Simulation summary

Within RPA+ on HSE06's orbitals, interstitial beryllium (Be_i) diffusion in polar orthorhombic hafnium oxide (+2 charge state) (remark: this method missed its lab check) is found to have a migration barrier (along [0 0 1]) of 0.87 eV.
Within RPA+ on r²SCAN's orbitals, interstitial tin (Sn_i) diffusion in zinc blende boron nitride (+2 charge state) (remark: this method missed its lab check) is found to have a migration barrier (in all three dimensions) of 7.05 eV.